Computed values

Task: estimate the PBE+U result for MnGeP2 in I-42d.
Answer: cell volume V (16 atoms) 351.2 Å³

Q: What does r2SCAN give for tetragonal CaSi₂?
A: The cell volume V is 246.0 Å³ and the number of formula units Z is 4.

Task: estimate the HSE06 result for Mn3Al3SiGe2 in Aem2.
Answer: cell volume V 443.4 Å³ and number of atoms in the cell 36

Task: estimate the MACE-MPA-0 (machine-learned potential) result for HgZnTe₂ in R3m.
Answer: cell volume V (hexagonal axes) 399.7 Å³, number of formula units Z 3 and volume per atom 33.31 Å³